compound & symmetry & system & theory & thermopower at 900 K for a doping level of 1e+18 cm⁻³ [μV K⁻¹] & thermopower at 900 K for a doping level of 1e+19 cm⁻³ [μV K⁻¹] & thermopower at 900 K for a doping level of 1e+20 cm⁻³ [μV K⁻¹] & thermopower at 900 K for a doping level of 1e+21 cm⁻³ [μV K⁻¹] \\
\hline
SrRh$_{2}$(P$_{2}$O$_{7}$)$_{2}$ & P$\bar{1}$ & p-type transport & r2SCAN + spin-orbit coupling & 781 & 583 & 384 & 187 \\